r2SCAN meta-GGA gives MoPd2Pt (space group I4/mmm) a resistivity times mean free path along worst axis of 19.9 ×10⁻¹⁶ Ω m².
AM05 predicts that the (110) surface of RuCoGaGe (space group F-43m) (6.2 Å film) (remark: doubtful: it includes the strain energy of another functional's geometry) has a surface energy of 1.53 J/m2.
r2SCAN meta-GGA gives CeErS3 (100) (space group P2_1/m) (terminated by S over Er (out of ErS), S (out of ErS) and CeS) a tensile surface stress averaged over directions of 0.4 N/m.
r2SCAN meta-GGA gives Ga2Al6P6S3 (110) (space group Cmc2_1) a surface energy of 0.70 J/m2.
r²SCAN+rVV10 gives Ba3In2O6(001) with a FeGa3(001) overlayer a work of separation of 1.50 J/m², a shortest distance across of 1.93 Å and an interface dipole of 1.32 eV.
DFT (PBEsol) predicts that SrMnWO6 (space group P312) (remark: without LO-TO splitting) has a top optical phonon of 784 cm-1.
r2SCAN meta-GGA gives Nb2VBi (space group P42/mmc) a net moment of 0.00 μB/atom.
TASK predicts that Mg2Zn3SeS4 (space group I-4m2) has a computed band gap of 4.20 eV.
r2SCAN meta-GGA predicts that LuBeGe (space group P-6m2) has a density of 8.45 g/cm³, an energy above competing phases of -77 meV/atom, a cohesive energy of 4.69 eV/atom and a states at Fermi level of 0.32 per eV per atom.
r²SCAN with HSE06 band edges predicts that a Hf5Ge3/SiGe(110) Schottky contact has an electron barrier of 0.39 eV and a hole barrier of 0.64 eV.
r²SCAN with HSE06 band edges gives Co on Sc's site in ScVO4 (space group Cmcm) (remark: further charges may be stable) a zero phonon line (electron capture at charge +1) of 3.23 eV, a relaxation energy (electron capture at charge +1) of 0.54 eV, a mean phonon energy (electron capture at charge +1) of 97 meV, a lower bound on the Huang Rhys factor (electron capture at charge +1) of 5.6, a classical barrier to nonradiative capture (electron capture at charge +1) of 3.33 eV and an emission peak if radiative (electron capture at charge +1) of 2.69 eV.
r²SCAN+rVV10 predicts that Bi3SbS6 (space group P2_1/m) has a volume of 24.9 Å³/atom.